Crystal & Symmetry & Theory & Result \\
\hline
Ga$_{4}$Si$_{2}$SeS & I$\bar{4}$ & PBEsol & conventional cell volume 360.2 Å³; number of formula units Z 2 \\
cubic PbF$_{2}$ & - & PBE & conventional cell volume 215.3 Å³; number of atoms in the cell 12 \\
Gd$_{12}$Mg$_{3}$Al$_{10}$Si$_{6}$O$_{48}$ & P1 & r²SCAN & conventional cell volume 907.7 Å³; number of formula units Z 1 \\
NbSe & Pm$\bar{3}$m & MS2 & conventional cell volume (Z = 3) 127.1 Å³ \\